Computed values

## Hf2TiPd3 in Cmmm, No. 65
r2SCAN results
cell volume V: 211.0 Å³
number of formula units Z: 2

## PbI2 in Cmc21
rVV10 results
cell volume V: 514.1 Å³
number of atoms in the cell: 12

## BaV2O2F8 in P-1, No. 2
HSE06 results
cell volume V: 1251 Å³
number of atoms in the cell: 52
volume per atom: 24.05 Å³

## magnesium sesquicarbide (Mg2C3) in C2/m, No. 12
HSE06 results
cell volume V (Z = 2): 108.2 Å³

## YAsS in Pnma, No. 62
r2SCAN results
cell volume V: 250.1 Å³
number of formula units Z: 4
volume per atom: 20.84 Å³

## Hf2ZrTiO8 in C222
PET-OMAD-S (machine-learned potential) results
cell volume V: 318.5 Å³
number of formula units Z: 2

## LaFe2AsF4 in C2, No. 5
r²SCAN+U results
cell volume V (16 atoms): 306.4 Å³
volume per atom: 19.15 Å³

## ZnZr(SO4)3 in R3c, No. 161
r2SCAN results
cell volume V (hexagonal axes): 1494 Å³
number of formula units Z: 6

## Ca2FeO3 in Immm, No. 71
PBEsol results
cell volume V: 145.4 Å³
number of atoms in the cell: 12
volume per atom: 12.12 Å³

## L12 HfIr3
HSE06 results
cell volume V (Z = 1): 60.74 Å³

## ZnBiP in I2_12_12_1, No. 24
AM05 results
cell volume V: 275.4 Å³
number of atoms in the cell: 12
volume per atom: 22.95 Å³

## LaSbO4 in C2/c
SevenNet-0 (machine-learned potential) results
cell volume V (Z = 4): 343.9 Å³

## HfNbSi4 in Amm2, No. 38
PBEsol results
cell volume V (Z = 2): 183.2 Å³
volume per atom: 15.27 Å³

## Ti3Al2O in P4_132, No. 213
r²SCAN+rVV10 results
cell volume V (24 atoms): 324.5 Å³

## vanadium diphosphide (VP2) in C2/m, No. 12
LDA results
cell volume V (12 atoms): 157.7 Å³

## Li5SbS4 in Cmc21
HSE06 results
cell volume V (40 atoms): 732.4 Å³